First-principles data

HSE run on Tb3CuSnS7 [P63] (remark: 4f levels left out) finished: theoretical least direct gap = 2.56 eV
r2SCAN+rVV10 run on SrCaMgSbP [Cmc21], at 600 K finished: frequency below which heat is carried in 100 nm grains (50%) = 51 cm-1, frequency below which heat is carried in 100 nm grains (90%) = 163 cm-1
r2SCAN+rVV10 run on (ClF2)(PF6) [P-1] finished: magnetic moment = 0.0 μB per atom
r2SCAN+rVV10 run on tetragonal NiSi3P4(102) covered by t-HfO2(001), fit 2 finished: work of separation = 0.784 J/m², shortest distance across = 1.62 Å, interface dipole = -0.0197 eV